First-principles data

HSE06 hybrid DFT run on monoclinic Cd3BeS2Te2 (Pm) finished: average distance from the Be site to its 4 nearest neighbors = 2.403 angstrom